Computed values

r2SCAN+U+rVV10 gives AlTiSe3 (P21/m) (remark: the magnetic order is undecided) a maximum atomic magnetic moment μ_max of 0.91 Bohr magnetons, a Js of 0.10 T and a FM stabilisation energy against the most favourable competing order of 0.0 meV per magnetic atom. DFT-HSE06 gives the DyFeO3 orthoferrite (121) surface (top layer O, then 2 O, O and O, from the bulk band edges) (remark: 4f levels left out) an E_vac − E_CBM of 3.5 eV. DFT-r2SCAN gives RbAuC2 (P42/mmc) an elastic constant C11 of 208.7 GPa, an elastic constant C12 of 2.61 GPa, an elastic constant C13 of 6.37 GPa, an elastic constant C33 of 14.57 GPa and an elastic constant C44 of 1.06 GPa. DFT-r2SCAN gives RhGeTe (P2_1/c) an EFG Vzz (Rh) of 3.81 ×10²¹ V/m², a ηQ(Rh) of 0.11, an EFG Vzz (Ge) of -18.9 ×10²¹ V/m², a ηQ(Ge) of 0.10, a magnitude of the Ge quadrupole coupling constant of 89.8 MHz and a highest pure quadrupole resonance frequency of germanium of 15.0 MHz.